Simulation summary

Compound; Space group; Theory; Magnetic moment per formula unit [μB]
AgVNO5; P-1; r²SCAN+U+rVV10; 0.00